DFT results

## V2W2Cr (C2/m)
r2SCAN results
elastic tensor component C46: -15.9 GPa